- K2LiGaF6 (space group Fm-3m), Ni_Li center: r2SCAN with HSE06 band edges (remark: further charges may be stable) charge-state transition level (−/0) referenced to the VBM 8.97 eV